Computed values

CaMgGa4 (Immm) | r2SCAN meta-GGA | imaginary part of the interband dielectric function at 3 eV 20 | imaginary part of the interband dielectric function at 5 eV 4.4
Rh8Pt2Al (C2/m, no. 12) | r2SCAN meta-GGA | imaginary part of the interband dielectric function at 3 eV 14 | imaginary part of the interband dielectric function at 5 eV 4.8
Sc5Mg2NiPd2 (P4/mbm) | r2SCAN meta-GGA | imaginary part of the interband dielectric function at 0.5 eV 88 | imaginary part of the interband dielectric function at 0.75 eV 50 | imaginary part of the interband dielectric function at 1 eV 33 | imaginary part of the interband dielectric function at 1.25 eV 23 | imaginary part of the interband dielectric function at 1.5 eV 21 | imaginary part of the interband dielectric function at 2 eV 17
Nd3Ni6Si2 (Im-3m, no. 229) | r2SCAN meta-GGA | imaginary part of the interband dielectric function at 3 eV 13 | imaginary part of the interband dielectric function at 5 eV 6.6